DFT-r2SCAN run on Ba9B60O20 in C2, monoclinic finished: K0 = 151 GPa
DFT-r2SCAN run on (021)-oriented CsHgAlSe3 surface in P2_1/c, monoclinic finished: surface energy σ = 0.08 J m-2
DFT-HSE06 run on sulvanite Cu3NbS4, point defect Cu_Nb finished: (0/-) charge transition level above the VBM = 0.78 eV, (0/-) charge transition level below the CBM = 1.85 eV, (-/2-) charge transition level above the VBM = 1.99 eV, (-/2-) charge transition level below the CBM = 0.64 eV
DFT-r2SCAN run on Ti2Ga in I4/mmm, tetragonal finished: magnetic moment = 0.00 μB per atom
DFT-r2SCAN run on Sr2SnO2Se2 in C2/m, monoclinic finished: effective mass of electrons = 1.10 m0
r2SCAN+rVV10 run on CuInZrTe3 in P2_1/m, monoclinic finished: number of 3d electrons per copper atom in filled states = 9.8, centroid of the occupied Cu 3d PDOS (E_VBM = 0) = -3.04 eV, number of 5s electrons per indium atom in filled states = 1.8, centroid of the occupied In 5s PDOS (E_VBM = 0) = -3.97 eV, number of 5p electrons per indium atom in filled states = 1.1, number of 4d electrons per zirconium atom in filled states = 2.9
r2SCAN+rVV10 run on CsAgCuNbTe4 in Ama2, orthorhombic finished: magnetic moment = 0.00 μB per atom
r2SCAN+rVV10 run on 1T-PdS2 in P-3m1 finished: lightness (L*) = 81, colour parameter a* = 0.00, colour coordinate b* = -4, chroma (C*ab) = 4
DFT-r2SCAN run on SrCuAlN in P4/nmm, tetragonal finished: crystallographic density Dx = 4.634 g cm⁻³, mean nearest-neighbour distance = 2.179 Å, unit cell dimension a = 3.769 Å, unit-cell edge length c = 9.693 Å, average distance between each Al atom and its closest neighbour = 1.784 Å
DFT-r2SCAN run on CsGeSbI6 in P312, trigonal finished: theoretical minimum vertical band gap = 2.695 eV
r2SCAN+rVV10 run on Pm2TeS2 in P-3m1, trigonal finished: mean atomic volume = 28.2 Å^3/atom
DFT-HSE06 run on Cd3SeS2 in Fdd2, orthorhombic, point defect V_Cd, crystallographic site 16b, atomic coordinates (0.01, 0.08, 0.5) (remark: further charges may be stable) finished: (2+/0) charge transition level above the VBM = 0.65 eV, (2+/0) charge transition level below the CBM = 1.25 eV, (0/2-) charge transition level above the VBM = 0.99 eV, (0/2-) charge transition level below the CBM = 0.91 eV
HSEsol run on MgAuScO3 in R3m, rhombohedral finished: theoretical band gap = 3.08 eV
r2SCAN+D3(BJ) run on CoSi4O10 in P4/ncc, tetragonal finished: formation energy per atom = -2.48 eV atom⁻¹
PBEsol+DMFT run on AuPd2 in I4/mmm finished: theoretical band gap = 0.00 eV
DFT-r2SCAN run on FeOF in Pmc2_1, orthorhombic finished: θCW = -1440 K